Calculated properties

Cr2Se2IBr (Imm2, #44) by r2SCAN+rVV10 fit to orders => magnon bandwidth W from a fit to the energies of magnetic configurations 88 meV, Curie–Weiss temperature Θ_CW from exchange parameters fitted to magnetic orderings 355 K, magnetic ordering temperature T_ord in the mean-field approximation (energy-mapping method) 355 K